Simulation summary

Within r2SCAN, Ba1 Cu2 La1 Sn2 (P-3m1) is found to have a unit-cell volume (Z = 1) of 164.0 Å³ and a volume per atom of 27.33 Å³. Within r²SCAN+D4, As1 Be1 K2 P1 Rb2 (R3m) is found to have a unit-cell volume (hexagonal axes) of 737.7 Å³ and a number of formula units Z of 3. SrGa2Te4 (Cccm) was studied in MS0, where its unit-cell volume equals 945.0 Å³, its number of formula units Z equals 4 and its volume per atom equals 33.75 Å³. Within MACE-MPA-0 (machine-learned potential), rutile TaO2 (P42/mnm) is found to have a unit-cell volume of 71.71 Å³ and a number of formula units Z of 2.